Computed values

In3GaSe3S (space group R3m) (pressure: 1 GPa) was studied in PET-OMat-S+D3(BJ) (machine-learned potential), where its minimum optical phonon frequency ω_min at the Γ point (imaginary modes negative) equals 20.65 1/cm. Ti2CoAg (space group P4/mmm) was studied in r²SCAN, where its atomic volume equals 15.2 Å^3/atom. non-crystalline AlMgHfYOx (Al:Mg:Hf:Y = 42:24:22:12) was studied in r²SCAN with HSE06's shift (remark: a learned potential made the glass), where its theoretical optical gap E_opt from Tauc extrapolation equals 5.671 eV and its n (λ = 633 nm) equals 1.838. BaBiCuSe3 (space group P21/m) was studied in r²SCAN+rVV10, where its electron DOS effective mass equals 0.85 m₀, its Nc at room temperature equals 2e+19 cm⁻³, its energy separation to the next conduction band equals 0.33 eV, its valence-band hole effective mass equals 1.4 m₀, its mdh* equals 4.2 m₀ and its valence-band effective DOS at room temperature equals 2.2e+20 cm⁻³. Within r²SCAN with HSE06 band edges, Si(110) with an Er3Si5 overlayer (remark: 4f levels left out) is found to have an electron barrier height of 0.658 eV and a hole barrier height of 0.461 eV. La4CoIn (space group C2/m) was studied in r²SCAN, where its La 5d partial density of states at the Fermi level per eV per La atom equals 0.83, its La 4f partial density of states at the Fermi level per eV per La atom equals 0.095, its Co 3d partial density of states at the Fermi level per eV per Co atom equals 0.40, its In 5s partial density of states at the Fermi level per eV per In atom equals 0.025 and its In 5p partial density of states at the Fermi level per eV per In atom equals 0.46. ZnBe2Te3 (space group Cc) (at 300 kelvin) was studied in r²SCAN, where its phonon thermal conductivity (κph) equals 17 W/(m·K), its kL (no isotope scattering) equals 19 W/(m·K), its κ_lat (grain size 100 nm) equals 6.7 W/(m·K), its thermal diffusivity due to phonons equals 12 mm²/s, its constant-volume heat capacity equals 1.49 MJ/(m³ K) and its heat-capacity-weighted relative anharmonic linewidth (% of phonon frequency) equals 0.52. Within r²SCAN, ScMg2Au3 (space group P4/mmm) is found to have an EFG Vzz (Sc) of -0.56 ×10²¹ V/m², a η of the EFG at Sc of 0.00, a magnitude of the Sc quadrupole coupling constant of 2.97 MHz, a max. NQR freq. (Sc) of 0.636 MHz, an EFG Vzz (Mg) of 0.05 ×10²¹ V/m² and a η of the EFG at Mg of 0.00. MoTeSe on PdSe2 was studied in r²SCAN+rVV10 with HSE06 band edges (remark: this method failed a lab check: barrier for holes), where its ΔEv (PdSe2 relative to MoTeSe) equals -0.178 eV. the Si/Ge interface, coherently strained to (110)-oriented Si was studied in HSE06 with spin–orbit coupling, where its ΔEc (Ge relative to Si) equals 0.144 eV, its ΔEv (Si relative to Ge) equals -1.09 eV, its theoretical energy gap of Si equals 1.12 eV and its theoretical energy gap of Ge equals 0.173 eV. Experiment gives the interface of Ge with Si a valence band offset of 0.22 eV (in size, strained Si on Ge(001), XPS). Experiment gives the interface of Si with Ge a conduction band offset of 0.05 eV (in size, (001) face, Ge deposited by CVD on (001) Si, probably not pseudomorphic, reverse-bias capacitance). Within r²SCAN, a (3 1 1) slab of MgCuP (space group F-43m) (remark: may be polar) is found to have a γ_surf of 0.86 J m-2. Within r²SCAN+rVV10 with HSE06 band edges, a Li-for-Mg substitution (LiMg) in Mg2CdSe3 (space group Cc) (Wyckoff site 4a, x = 0, y = 0.08, z = 0) is found to have a ZPL position for electron capture by a center of charge 0 of 2.13 eV, a relaxation energy E_rel (electron capture, initial charge 0) of 0.64 eV, a mean phonon energy Eph for capture of an electron by the 0 charge state of 25 meV, a lower-bound Huang-Rhys factor for capture of an electron by the defect with charge 0 of 25.6, a classical ΔEb for nonradiative electron capture at charge 0 of 0.86 eV and a peak emission energy Eem for electron capture at charge 0 (if radiative) of 1.49 eV.